1. AlFe3Mg11Ag11O3F39 (R3): r2SCAN, by a search for non-collinear orders net moment μ_net with unconstrained spin directions 0.00 μB per formula unit
2. IrCo5 (Amm2): PBEsol ωp for majority-spin electrons 3.6 eV, majority-spin DOS at EF 0.51 per eV per atom, λ (majority spin) 0.35, transport e-ph coupling strength of majority-spin electrons 0.40, Drude plasma energy ħω_p in the minority-spin channel 3.6 eV, minority-spin density of states at the Fermi level 0.63 per eV per atom
3. Fe12SiO(OH)26 (Cm): r2SCAN+U+rVV10 maximum local magnetic moment 3.51 μB, saturation magnetisation μ_0M_s 0.51 T
4. AuSrP (I-4m2), (100) slab, 8.6 Å thick: r2SCAN surface formation energy 1.0 J/m²
5. In6Zn3Sr2 (P-62m): r2SCAN stiffness coefficient c11 97.5 GPa, stiffness coefficient c12 29.5 GPa, stiffness coefficient c13 21.9 GPa, stiffness coefficient c33 89.8 GPa, stiffness coefficient c44 17.5 GPa
6. RbTaV2O8 (Pnma): r2SCAN stiffness coefficient c44 11.2 GPa, stiffness coefficient c55 24.2 GPa, stiffness coefficient c66 8.3 GPa
7. MoAlO3 (R-3): r2SCAN+U formation energy per atom -2.6 eV per atom
8. Li2CoCrO4 (P2/m): r2SCAN+U energy offset ΔE to the next same-spin valence band 0.03 eV
9. Sr5EuMg2Ag4 (I4/mmm): PBEsol transverse elastic wave velocity in the polycrystal 1.690 km/s, Debye characteristic temperature from elastic data 180.6 K
10. NpBaK2Te4 (P2/m): r2SCAN+rVV10 avg. Bader vol. (K) 23.3 Å3, avg. Bader vol. (Ba) 28.7 Å3, avg. Bader vol. (Np) 23.3 Å3, avg. Bader vol. (Te) 53.9 Å3
11. AgRbCsSb (Ama2), under biaxial strain of +3% in the (001) plane: PBEsol lowest zone-center optical phonon frequency (negative if imaginary) 28.00 cm-1
12. NiMoTiHf (P4mm): r2SCAN+SOC electronic density of states near the Fermi level (within about 0.2 eV) 0.839 states/eV per atom
13. AgK2RbF4 (Cmcm): r2SCAN hole effective mass along the a axis 1.8 mₑ
14. MnMgP2O7 (P-1): r2SCAN+U effective hole mass mh parallel to [1−10] 6.6 mₑ
15. C10H13CuN3O7 (P-1): HSE06 calculated Eg 3.6 eV
16. chalcopyrite copper gallium telluride, -1.5% [100] uniaxial strain: PBEsol conduction-band effective mass 0.04 mₑ
17. Ir3Rh3V2 (Amm2): r2SCAN ħω_p 4.82 eV, root-mean-square Fermi velocity 5.28 ×10⁵ m/s, resistivity–mean free path product (ρλ) 11.6 ×10⁻¹⁶ Ω m², ωp,min 4.73 eV, maximum plasma frequency 4.98 eV, product of resistivity and electron mean free path along the most favourable axis 10.2 ×10⁻¹⁶ Ω m²
18. HfU3Na4N8 (R-3m): r2SCAN Hf-site Vzz 24.2 ×10²¹ V/m², (Vxx − Vyy)/Vzz at the Hf site 0.03, Hf quadrupolar coupling magnitude 1970 MHz, highest nuclear quadrupole resonance frequency of hafnium 422 MHz
19. V2O5 (C2/m): r2SCAN shifted to the HSE06 gap long-wavelength index of refraction 2.23, ε∞ 4.95, refractive index at 589 nm 2.33, long-wavelength Δn 0.154, birefringence (λ = 589 nm) 0.159, Abbe's number 15; vs measured: V2O5 (Pmmn): refractive index = 2.42, electronic permittivity = 4
20. PdTlH2Cl8 (P-1): r2SCAN+rVV10 abs(m_spin) on Pd (SOC) 0.54 μB
21. Rb2SiH2F4 (C2/m): r2SCAN stiffness coefficient c46 -4.3 GPa
22. HgLaNa2F8 (P-1): r2SCAN Bader partial charge averaged over Na sites 0.91 e, Bader partial charge averaged over La sites 2.36 e, Bader partial charge averaged over Hg sites 1.62 e, Bader partial charge averaged over F sites -0.73 e
23. HfZr3O8 (Pm): r2SCAN+D3(BJ) (remark: doubtful: it includes the strain energy of another functional's geometry) formation energy per atom -3.7 eV per atom
24. Nb2UK3O9 (P-3m1): HSE06 calculated Eg 2.9 eV